[r2SCAN meta-GGA] Ga6Sm (P4/nbm, tetragonal): plasma frequency = 4.32 eV, rms Fermi velocity = 10.7 ×10⁵ m/s, resistivity times mean free path = 29.6 ×10⁻¹⁶ Ω m², lowest plasma frequency = 2.57 eV, highest plasma frequency = 4.97 eV, resistivity times mean free path along best axis = 23.1 ×10⁻¹⁶ Ω m²